Calculated properties

crystal	space group	theory	result
InSSe₃Zn₃	P4/mmm, no. 123	r²SCAN	cell volume V (Z = 1) 157.2 Å³
Cr3Au	Pm-3n	HSE03	cell volume V 101.2 Å³; number of formula units Z 2; volume per atom 12.65 Å³
Ho₂Ni₂Pb	Cmmm, no. 65	r²SCAN	cell volume V (Z = 2) 202.6 Å³
Co₄NiRu	P6̄m2, no. 187	DFT-LDA	cell volume V 63.84 Å³; number of atoms in the cell 6
CoCu₃Ni₄	P4/mmm, no. 123	r²SCAN	cell volume V (Z = 1) 86.88 Å³; volume per atom 10.86 Å³
B₃CuLi₃O₇	P1̄, no. 2	r²SCAN	cell volume V 271.6 Å³; number of atoms in the cell 28; volume per atom 9.700 Å³
ordered Cs₀.₂₅Na₀.₂₅K₀.₅I	P2/m, no. 10	HSE	cell volume V (8 atoms) 373.1 Å³
As₄B₃In	Cm, no. 8	MACE-MPA-0 (machine-learned potential)	cell volume V 272.5 Å³; number of formula units Z 2